DFT results

When ordered YSe0.25S0.75 in P63/mmc is calculated with r2SCAN meta-GGA, the visible light transmission (VLT) through a 10 nm film is 63 %, the width of the hyperbolic frequency range is 0.14 eV and the absorptive part ε_2 of the interband dielectric function averaged from 800 to 2500 nm is 33.

When Ca5Au2Ga2 in Cmce is calculated with r2SCAN meta-GGA, the visible light transmission (VLT) through a 10 nm film is 34 %, the width of the hyperbolic frequency range is 0.00 eV and the absorptive part ε_2 of the interband dielectric function averaged from 800 to 2500 nm is 30.